Computed values

crystal  symmetry  functional  unit cell volume [Å³]  number of atoms in the cell
WSSe  Imm2  MACE-MPA-0+D3(BJ) (machine-learned potential)  463.8  24